Crystal & Symmetry & Method & Unit-cell volume [Å³] & Number of atoms in the cell \\
\hline
Ru3PtTiSi5 & P4mm & MACE-MPA-0 (machine-learned potential) & 132.5 & 10 \\